First-principles data

K$_{3}$ZnH$_{5}$ [No. 140] was studied in r2SCAN, where its magnetic moment per formula unit equals 0.00 μB.
MnInO$_{3}$ [No. 62] was studied in r2SCAN+U, where its net magnetic moment equals 4.0 μB per formula unit.
Within r2SCAN, HgAl2S4 [Fd-3m] is found to have a magnetic moment of 0.00 μB/formula unit.
Sc$_{3}$Be$_{3}$SiAs [No. 160] was studied in r2SCAN+rVV10, where its magnetic moment equals 0.00 μB per formula unit.
Within HSE06, Y$_{2}$GeP [No. 63] is found to have a net moment per formula unit of 0.00 μB.
Zn3Sn3P4 [I-4m2] was studied in r2SCAN+rVV10, where its net moment equals 0.00 μB/formula unit.
Within r2SCAN, Sc3Ti2Si3 [P63/mcm] (remark: the magnetic order is undecided) is found to have a magnetic moment of 2.1 μB per formula unit.
TiMoAl [No. 194] was studied in r2SCAN, where its total spin moment equals 0.00 μB/formula unit.
GaZrSe [No. 129] was studied in r2SCAN, where its magnetic moment equals 0.00 μB/formula unit.
Within r2SCANh, Zn4ThTi5O16 [Cm] is found to have a magnetic moment of 0.00 μB/formula unit.
Na$_{3}$LuF$_{6}$ [No. 146] was studied in r2SCAN, where its net magnetic moment equals 0.00 μB/formula unit.
ZnC$_{4}$N$_{2}$H$_{14}$Cl$_{4}$ [No. 14] was studied in r2SCAN+D4, where its total magnetic moment equals 0.00 μB per formula unit.
MoVS$_{4}$ [No. 187] was studied in r2SCAN, where its net moment per formula unit equals 0.97 μB.
Within PBEsol, Zr$_{4}$VWN$_{6}$ [No. 12] (remark: not the ground state) is found to have a net moment of 1.52 μB/formula unit.
Within r2SCAN, K$_{6}$Sn$_{2}$SiS$_{9}$ [No. 62] is found to have a total spin moment per formula unit of 0.00 μB.
Pd5Tl3Se2 [I4/mmm] was studied in r2SCAN+rVV10, where its total magnetic moment per formula unit equals 0.00 μB.
Within PBEsol, Gd$_{2}$Pt$_{5}$Si$_{2}$ [No. 123] (remark: another spin order may be lower) is found to have a total spin moment of 14.09 μB per formula unit.
Pd$_{12}$PtAg$_{3}$ [No. 123] was studied in r2SCAN, where its magnetic moment per formula unit equals 3.72 μB.
Ca$_{3}$YFeO$_{6}$ [No. 167] was studied in r2SCAN, where its total magnetic moment equals 0.00 μB/formula unit.
Within HSE06, BeSiAs2 [Pca21] is found to have a M$_{tot}$ per f.u. of 0.00 Bohr magnetons.
CaBeF$_{4}$ [No. 42] was studied in PBE, where its net magnetic moment equals 0.00 μB/formula unit.
Within r2SCAN, Ba2Ge3 [Cmcm] is found to have a magnetic moment of 0.00 μB per formula unit.
MnBi [P4/nmm] was studied in r2SCAN+rVV10, where its total magnetic moment per formula unit equals 4.0 μB.
BaPd$_{3}$Zn$_{2}$ [No. 65] was studied in r2SCAN, where its total magnetization equals 0.00 μB per formula unit.
NiSb$_{2}$F$_{12}$ [No. 2] was studied in r2SCAN+U+rVV10, where its total spin moment equals 0.00 μB per formula unit.
La$_{3}$SbO$_{7}$ [No. 63] was studied in r2SCANh, where its total spin moment per formula unit equals 0.00 μB.
Within r2SCAN, α-RbN$_{3}$ is found to have a total magnetic moment per formula unit of 0.00 μB.
Ga$_{2}$TiS$_{4}$ [No. 156] was studied in HSE06, where its M$_{tot}$ per f.u. equals 0.00 Bohr magnetons.
Within LDA, VPt$_{2}$Al [No. 225] (remark: another spin order may be lower) is found to have a total spin moment per formula unit of 1.78 μB.
KBa$_{4}$Ca(BO$_{3}$)$_{3}$Te [No. 140] was studied in r2SCAN, where its total magnetic moment equals 0.00 μB per formula unit.
Within r2SCAN, GdCoPb$_{2}$Si [No. 42] (remark: another spin order may be lower) is found to have a magnetic moment of 6.98 μB per formula unit.
Within r2SCAN, MgVF$_{5}$ [No. 15] (remark: other calculations of this phase find no net moment) is found to have a total magnetization of 2.00 μB per formula unit.